WSTe on PtTeSe
functional: r2SCAN+rVV10
remark: unreliable, as it has next to no gap
Eb: 16.9 meV Å⁻²
interlayer distance: 3.63 Å

In2Se3-tet/bismuth telluride bilayer
functional: r2SCAN+rVV10
Eb: 12.60 meV Å⁻²
interlayer distance: 3.599 Å